{"compound": "tetragonal Ir₅Zn₂SiB₂", "space_group": "P4/mbm", "method": "PBEsol, quasi-harmonic to first order, at constant pressure, with the electrons' part, if any", "isobaric heat capacity C_p at 300 K (PBEsol) [J/(mol K)]": 223}
{"compound": "cubic La₃Th", "space_group": "Pm-3m", "method": "PBEsol, quasi-harmonic to first order, at constant pressure, with the electrons' part, if any", "isobaric heat capacity C_p at 300 K (PBEsol) [J/(mol K)]": 104.4}
{"compound": "NdNi2As2", "space_group": "P4/nmm", "method": "PBEsol, quasi-harmonic to first order, at constant pressure, with the electrons' part, if any", "isobaric heat capacity C_p at 300 K (PBEsol) [J/(mol K)]": 122.0}
{"compound": "L10 MgIn", "method": "PBEsol, quasi-harmonic to first order, at constant pressure", "isobaric heat capacity C_p at 300 K (PBEsol) [J/(mol K)]": 51.0}